Simulation summary

r²SCAN+rVV10 with HSE06 band edges run on trirutile MgSb₂O₆(101) on a rhombohedral Al₂O₃(01-12) substrate finished: ΔEv (MgSb₂O₆ relative to Al₂O₃) = 0.324 eV, ΔEc (MgSb₂O₆ relative to Al₂O₃) = -4.60 eV
r²SCAN+rVV10 with HSE06 band edges run on orthorhombic RuGa₂(010) on a hexagonal CdSe(10-10) substrate finished: ΔEv (RuGa₂ relative to CdSe) = 1.47 eV, ΔEc (RuGa₂ relative to CdSe) = 0.603 eV
r²SCAN+rVV10 with HSE06 band edges run on antiferroelectric PbZrO₃(011) on a trigonal Mg₃Nb₆O₁₁(10-10) substrate finished: ΔEv (PbZrO₃ relative to Mg₃Nb₆O₁₁) = -2.47 eV, ΔEc (PbZrO₃ relative to Mg₃Nb₆O₁₁) = -0.12 eV
r²SCAN+rVV10 with HSE06 band edges run on orthorhombic SrH₂(001) on a cubic ZnS(111)B substrate, coincidence cell 4 finished: ΔEv (SrH₂ relative to ZnS) = -0.721 eV, ΔEc (SrH₂ relative to ZnS) = 0.0853 eV
r²SCAN+rVV10 with HSE06 band edges run on tetragonal SrS₂(112) on a SiO₂(100) (P4₁2₁2) substrate finished: ΔEv (SrS₂ relative to SiO₂) = 4.75 eV, ΔEc (SrS₂ relative to SiO₂) = -0.435 eV
r²SCAN+rVV10 with HSE06 band edges run on cubic PbTe(110) on a cubic LaAlO₃(110) substrate finished: ΔEv (PbTe relative to LaAlO₃) = 2.76 eV
r²SCAN+rVV10 with HSE06 band edges run on Fd-3m MgAl2O4(110) on F-43m CdS(110) finished: ΔEv (MgAl₂O₄ relative to CdS) = -1.67 eV, ΔEc (MgAl₂O₄ relative to CdS) = 3.49 eV
r²SCAN+rVV10 with HSE06 band edges run on tetragonal BaSrTi₂O₆(110) [perovskite (100)] on an orthorhombic SrBi₂Ta₂O₉(100) substrate finished: ΔEv (BaSrTi₂O₆ relative to SrBi₂Ta₂O₉) = 0.0231 eV, ΔEc (BaSrTi₂O₆ relative to SrBi₂Ta₂O₉) = -0.407 eV
r²SCAN+rVV10 with HSE06 band edges run on cubic Li₂Se(110) on a stannite-type Cu₂CdGeTe₄(110) substrate, coincidence cell 2 finished: ΔEv (Li₂Se relative to Cu₂CdGeTe₄) = -0.808 eV, ΔEc (Li₂Se relative to Cu₂CdGeTe₄) = 2.34 eV
r²SCAN+rVV10 with HSE06 band edges run on Pnma BaH2(001) on P-3m1 La2O3(0001) finished: ΔEv (BaH₂ relative to La₂O₃) = 0.99 eV
r²SCAN+rVV10 run on I-42d CdSnAs2(110) on F-43m CuI(110) (remark: not checked against measurements) finished: ΔEv (CdSnAs₂ relative to CuI) = -0.31 eV, ΔEc (CdSnAs₂ relative to CuI) = -1.84 eV
r²SCAN+rVV10 with HSE06 band edges run on rhombohedral LiRhO₂(10-14) on a cubic InP(110) substrate, coincidence cell 2 finished: ΔEv (LiRhO₂ relative to InP) = -0.147 eV, ΔEc (LiRhO₂ relative to InP) = 1.85 eV
r²SCAN+rVV10 with HSE06 band edges run on cubic NaCl(100) on a cubic BaTe(100) substrate finished: ΔEv (NaCl relative to BaTe) = -3.43 eV, ΔEc (NaCl relative to BaTe) = 1.21 eV
r²SCAN+rVV10 with HSE06 band edges run on Fm-3m SrSe(100) on P-3m1 HfS2(0001) finished: ΔEv (SrSe relative to HfS₂) = 1.43 eV, ΔEc (SrSe relative to HfS₂) = 2.52 eV
r²SCAN+rVV10 with HSE06 band edges run on P41212 TeO2(110) on I4/mmm Ca4P2O(101) finished: ΔEv (TeO₂ relative to Ca₄P₂O) = -1.94 eV, ΔEc (TeO₂ relative to Ca₄P₂O) = 0.14 eV
r²SCAN+rVV10 with HSE06 band edges run on tetragonal CdGeAs₂(100) on a chalcopyrite MgGeAs₂(100) substrate, coincidence cell 2 (remark: not checked against measurements) finished: ΔEv (CdGeAs₂ relative to MgGeAs₂) = 0.41 eV, ΔEc (CdGeAs₂ relative to MgGeAs₂) = -0.65 eV
r²SCAN+rVV10 with HSE06 band edges run on cubic MgSe₂(100) on a cubic SrTe(100) substrate finished: ΔEv (MgSe₂ relative to SrTe) = -0.06 eV, ΔEc (MgSe₂ relative to SrTe) = 0.41 eV
r²SCAN+rVV10 with HSE06 band edges run on Pnma LaInO3(100) on Pm-3m ScF3(110) finished: ΔEv (LaInO₃ relative to ScF₃) = 3.29 eV, ΔEc (LaInO₃ relative to ScF₃) = -1.15 eV
r²SCAN+rVV10 with HSE06 band edges run on cubic CsPbBr₃(110) on a hexagonal WS₂(0001) substrate finished: ΔEv (CsPbBr₃ relative to WS₂) = 0.341 eV, ΔEc (CsPbBr₃ relative to WS₂) = -0.141 eV
HSE06 run on I-42d AgGaS2(103) on I-42d AgInS2(103) (remark: not checked against measurements) finished: ΔEv (AgGaS₂ relative to AgInS₂) = -0.09 eV, ΔEc (AgGaS₂ relative to AgInS₂) = 0.73 eV
HSE06 run on Fd-3m Ge(110) on I-42d ZnSnP2(110) (remark: not checked against measurements) finished: ΔEv (Ge relative to ZnSnP₂) = 0.86 eV, ΔEc (Ge relative to ZnSnP₂) = -0.15 eV
r²SCAN+rVV10 with HSE06 band edges run on R-3 ZnSnF6(01-12) on R-3c InF3(01-12) finished: ΔEv (ZnSnF₆ relative to InF₃) = 0.669 eV, ΔEc (ZnSnF₆ relative to InF₃) = 0.557 eV
r²SCAN+rVV10 with HSE06 band edges run on monoclinic NiWO₄(120) on a rhombohedral LiCoO₂(0001) substrate finished: ΔEv (NiWO₄ relative to LiCoO₂) = -1.26 eV, ΔEc (NiWO₄ relative to LiCoO₂) = -1.62 eV
r²SCAN+rVV10 with HSE06 band edges run on P212121 As2O5(110) on R-3c Al2O3(0001), fit 2 finished: ΔEv (As₂O₅ relative to Al₂O₃) = 0.0827 eV, ΔEc (As₂O₅ relative to Al₂O₃) = -4.32 eV
r²SCAN+rVV10 with HSE06 band edges run on Cmcm DyCl3(001) on P63mc GaN(10-10) (remark: 4f levels left out) finished: ΔEv (DyCl₃ relative to GaN) = -0.35 eV, ΔEc (DyCl₃ relative to GaN) = 1.23 eV
r²SCAN+rVV10 with HSE06 band edges run on Cmc21 Sr2Nb2O7(010) on I-42d CuGaSe2(110) finished: ΔEv (Sr₂Nb₂O₇ relative to CuGaSe₂) = -3.22 eV, ΔEc (Sr₂Nb₂O₇ relative to CuGaSe₂) = -0.534 eV
r²SCAN+rVV10 with HSE06 band edges run on trigonal HfS₂(0001) on a hexagonal SrCuAs(0001) substrate finished: ΔEv (HfS₂ relative to SrCuAs) = -1.89 eV, ΔEc (HfS₂ relative to SrCuAs) = -0.57 eV
r²SCAN+rVV10 with HSE06 band edges run on cubic ZnSe₂(110) on an orthorhombic LaYO₃(001) substrate finished: ΔEv (ZnSe₂ relative to LaYO₃) = 1.75 eV, ΔEc (ZnSe₂ relative to LaYO₃) = -2.96 eV
r²SCAN+rVV10 with HSE06 band edges run on F-43m ZnS(100) on Pnma Sb2Se3(100) finished: ΔEv (ZnS relative to Sb₂Se₃) = -0.01 eV, ΔEc (ZnS relative to Sb₂Se₃) = 2.06 eV
r²SCAN+rVV10 with HSE06 band edges run on emplectite BiCuS₂(001) on a cubic LaP(100) substrate finished: ΔEv (BiCuS₂ relative to LaP) = -1.09 eV, ΔEc (BiCuS₂ relative to LaP) = 0.0350 eV
r²SCAN+rVV10 with HSE06 band edges run on orthorhombic Sb₂S₃(100) on an orthorhombic Sb₂Se₃(100) substrate finished: ΔEv (Sb₂S₃ relative to Sb₂Se₃) = -0.270 eV, ΔEc (Sb₂S₃ relative to Sb₂Se₃) = 0.174 eV
r²SCAN+rVV10 with HSE06 band edges run on InSe(0001) (P-6m2) on a trigonal HfS₂(0001) substrate finished: ΔEv (InSe relative to HfS₂) = 1.06 eV, ΔEc (InSe relative to HfS₂) = 0.317 eV